Calculated properties

As measured, BP (zinc blende, F-43m) has a band gap of 2.0 eV. wurtzite BP (P63mc) was studied in GW (G0W0 from r²SCAN), where its calculated band gap equals 1.91 eV.
Within HSE06 hybrid DFT, Cs2Hg3I8·H2O (Cm) is found to have a calculated band gap of 2.57 eV.